First-principles data

crystal  symmetry  method  largest spin moment on one atom [μB]
PtMnSeS3  Cm, #8  TASK  3.583